Computed values

[r2SCAN+D3(BJ)] N [P63/mmc] (remark: doubtful: two programs disagree under rVV10): volume of the unit cell (4 atoms) = 89.21 Å³
[DFT (r2SCAN)] Mg2La2Sb2O [I4/mmm, tetragonal]: volume of the unit cell (Z = 2) = 328.6 Å³, volume per atom = 23.47 Å³
[DFT (r2SCAN)] Ca5Pb3Zr8O24 (calcium lead zirconium oxide) [Pmc21, orthorhombic]: volume of the unit cell (80 atoms) = 1070 Å³
[DFT (r2SCAN)] Zr4GeSb7 [Pm]: volume of the unit cell = 282.4 Å³, number of atoms in the cell = 12
[hybrid DFT (HSE06)] Na3LiW2O8 (sodium lithium tungsten oxide) [R-3m, rhombohedral]: volume of the unit cell (hexagonal axes) = 547.3 Å³, number of atoms in the cell = 42, volume per atom = 13.03 Å³
[DFT (r2SCAN)] intermetallic AgPdGa [P-6m2, hexagonal]: volume of the unit cell = 47.68 Å³, number of formula units Z = 1
[DFT (r2SCAN)] Cu2Ge (copper germanide) [Pnma, orthorhombic]: volume of the unit cell = 156.4 Å³, number of formula units Z = 4
[SevenNet-l3i5 (machine-learned potential)] Au8Sb3As [P4mm, tetragonal]: volume of the unit cell = 250.3 Å³, number of formula units Z = 1, volume per atom = 20.86 Å³
[DFT-PBEsol] marcasite-type iron diselenide: volume of the unit cell (Z = 2) = 95.49 Å³, volume per atom = 15.91 Å³
[DFT (r2SCAN)] Ba3Sr [Pm-3m]: volume of the unit cell = 259.8 Å³, number of atoms in the cell = 4
[PET-MAD-S 1.6 (machine-learned potential)] lithium metaniobate (LiNbO3) [P4mm, tetragonal]: volume of the unit cell = 62.94 Å³, number of formula units Z = 1
[DFT-PBEsol] orthorhombic nickel monogermanide [Pnma, orthorhombic]: volume of the unit cell = 104.9 Å³, number of atoms in the cell = 8, volume per atom = 13.11 Å³